{"compound": "Ag2Cr2RhS6", "space_group": "C2/m, no. 12", "method": "r2SCAN meta-GGA", "calculated whole band gap of the insulating spin [eV]": 1.66}
{"compound": "Sr4MgTi3O12", "space_group": "Im-3m", "method": "r2SCAN meta-GGA", "calculated whole band gap of the insulating spin [eV]": 3.33}
{"compound": "PaPu6O12", "space_group": "R-3, no. 148", "method": "r2SCAN meta-GGA", "calculated whole band gap of the insulating spin [eV]": 4.08}